{"compound": "Si2CGe", "space_group": "R3m", "method": "revPBE", "unit cell volume (hexagonal axes) [Å³]": 188.8, "number of formula units Z": 3}
{"compound": "Ni3Pd2Si5", "space_group": "P21/c, no. 14", "method": "r2SCAN", "unit cell volume (Z = 4) [Å³]": 522.0}
{"compound": "AgSbH6", "space_group": "Fm-3m, no. 225", "method": "SevenNet-0 (machine-learned potential)", "unit cell volume (Z = 4) [Å³]": 361.7, "volume per atom [Å³]": 11.30}
{"compound": "Y3NbO7", "space_group": "Cmcm, no. 63", "method": "MACE-MPA-0 (machine-learned potential)", "unit cell volume [Å³]": 594.9, "number of formula units Z": 4, "volume per atom [Å³]": 13.52}
{"compound": "BaTiGe2O7", "space_group": "C2, no. 5", "method": "r2SCAN", "unit cell volume (Z = 2) [Å³]": 294.4, "volume per atom [Å³]": 13.38}
{"compound": "Li2YScO4", "space_group": "P2/c", "method": "r2SCAN", "unit cell volume [Å³]": 179.2, "number of atoms in the cell": 16, "volume per atom [Å³]": 11.20}
{"compound": "CuNiO2", "space_group": "I4122, no. 98", "method": "r2SCAN", "unit cell volume [Å³]": 162.9, "number of formula units Z": 4, "volume per atom [Å³]": 10.18}
{"compound": "CoSnO3", "space_group": "R-3", "method": "MACE-MPA-0 (machine-learned potential)", "unit cell volume (hexagonal axes) [Å³]": 356.4, "number of atoms in the cell": 30}
{"compound": "WMoO6", "space_group": "Pm, no. 6", "method": "r2SCAN+rVV10", "unit cell volume [Å³]": 98.02, "number of formula units Z": 1, "volume per atom [Å³]": 12.25}
{"compound": "HgZn3Se4", "space_group": "I-42m, no. 121", "method": "r2SCAN", "unit cell volume (16 atoms) [Å³]": 386.3}
{"compound": "K2CdTiO4", "space_group": "I-4", "method": "PBEsol", "unit cell volume (Z = 2) [Å³]": 277.2, "volume per atom [Å³]": 17.33}
{"compound": "Y2O2(CN2)", "space_group": "P-3m1, no. 164", "method": "r2SCAN+D4", "unit cell volume [Å³]": 96.74, "number of atoms in the cell": 7, "volume per atom [Å³]": 13.82}